Calculated properties

At the r2SCAN level, Hf3PdO8 (space group P2) shows a volume of the conventional unit cell of 142.1 Å³, a number of atoms in the cell of 12 and a volume per atom of 11.84 Å³.
According to r2SCAN, Ru3Ta (space group P6_3/mmc) has a unit-cell volume of 116.2 Å³, a number of atoms in the cell of 8 and a volume per atom of 14.53 Å³.
At the LDA level, KSr3Zn2 (space group P4mm) shows a cell volume V of 209.6 Å³ and a number of formula units Z of 1.
At the HSE06 level, GaY3Te2 (space group Immm) shows a unit-cell volume of 337.9 Å³, a number of atoms in the cell of 12 and a volume per atom of 28.16 Å³.
At the r2SCAN level, AgNa2K3Te3 (space group Amm2) shows a volume of the unit cell of 576.8 Å³, a number of formula units Z of 2 and a volume per atom of 32.04 Å³.
According to r2SCAN+rVV10, wurtzite indium monophosphide (space group P6_3mc) has a volume of the unit cell of 102.0 Å³ and a number of atoms in the cell of 4.
According to r2SCAN, Zn2Ag4Zr3 (space group I4/mmm) has a cell volume of 327.6 Å³ and a number of formula units Z of 2.
According to PBEsol, Ba2SrCaP2O (space group Cmme) has a volume of the unit cell (28 atoms) of 734.8 Å³.